First-principles data

| crystal | space group | case | functional | remark | result |
|---|---|---|---|---|---|
| RuGa3 | P42/mnm | C on Ga's site, site 4c at 0 0.5 0, in the growth that favours it most | r²SCAN with HSE06 band edges | further charges may be stable | E$_{form}$ at the VBM (q = +1) 2.65 eV; E$_{form}$ at the VBM (q = 0) 3.45 eV |
| Ba$_{2}$TeSe$_{2}$ | I4/mmm, tetragonal | selenium-site vacancy (V$_\text{Se}$), under the most favorable growth conditions for the defect | r²SCAN+rVV10 with HSE06 band edges | further charges may be stable | E$_{form}$ at the VBM (q = +2) 0.83 eV; E$_{form}$ at the VBM (q = +1) 1.03 eV; E$_{form}$ at the VBM (q = 0) 1.15 eV |
| La2MgTiO6 | P21/c | La vacancy, in the growth that favours it most | r²SCAN with HSE06 band edges | further charges may be stable | E$_{form}$ at the VBM (q = -3) 8.38 eV |
| Bi6Ti3TeO18 | P1 | Ti vacancy, site 1a at 0.36 0.04 0.78, in the growth that favours it most | r²SCAN with HSE06 band edges | - | E$_{form}$ at the VBM (q = +1) 3.67 eV; E$_{form}$ at the VBM (q = 0) 4.54 eV; E$_{form}$ at the VBM (q = -1) 5.97 eV; E$_{form}$ at the VBM (q = -2) 7.45 eV; E$_{form}$ at the VBM (q = -3) 9.04 eV; E$_{form}$ at the VBM (q = -4) 10.44 eV |
| wurtz-stannite Ag$_{2}$CdSiS$_{4}$ | - | cadmium-on-silver antisite (Cd$_\text{Ag}$), under the most favorable growth conditions for the defect | r²SCAN with HSE06 band edges | - | E$_{form}$ at the VBM (q = +1) -0.66 eV; E$_{form}$ at the VBM (q = 0) 1.51 eV; E$_{form}$ at the VBM (q = -1) 3.85 eV |
| half-Heusler hafnium nickel tin | - | nickel-site vacancy (V$_\text{Ni}$), under the most favorable growth conditions for the defect | r²SCAN with HSE06 band edges | - | E$_{form}$ at the VBM (q = 0) 1.17 eV |
| Y2S3 | Pnma | interstitial H, in the growth that favours it most | r²SCAN with HSE06 band edges | - | E$_{form}$ at the VBM (q = +1) 0.05 eV; E$_{form}$ at the VBM (q = -1) 2.50 eV |
| cubic Zn$_{2}$Ti$_{3}$O$_{8}$ | - | hydrogen interstitial defect (H$_\text{i}$), under the most favorable growth conditions for the defect | r²SCAN with HSE06 band edges | further charges may be stable | E$_{form}$ at the VBM (q = +1) -2.58 eV; E$_{form}$ at the VBM (q = 0) 1.28 eV; E$_{form}$ at the VBM (q = -1) 6.41 eV |
| CuAl$_{3}$As$_{2}$Se$_{2}$ | P-4m2, tetragonal | magnesium incorporated on the aluminum sublattice (Mg$_\text{Al}$), Wyckoff position 2f (0.5, 0.5, 0.25), growth conditions most favorable for the defect | r²SCAN with HSE06 band edges | - | E$_{form}$ at the VBM (q = 0) 1.45 eV; E$_{form}$ at the VBM (q = -1) 1.59 eV |
| MgZn$_{3}$Se$_{4}$ | I-42m, tetragonal | nickel incorporated on the magnesium sublattice (Ni$_\text{Mg}$), under the most favorable growth conditions for the defect | r²SCAN with HSE06 band edges | - | E$_{form}$ at the VBM (q = +2) 0.70 eV; E$_{form}$ at the VBM (q = +1) 0.02 eV; E$_{form}$ at the VBM (q = 0) 0.45 eV; E$_{form}$ at the VBM (q = -1) 2.52 eV; E$_{form}$ at the VBM (q = -2) 5.95 eV |
| SnO | Pmn21 | Mg on Sn's site, in the growth that favours it most | r²SCAN+rVV10 with HSE06 band edges | - | E$_{form}$ at the VBM (q = 0) 1.33 eV |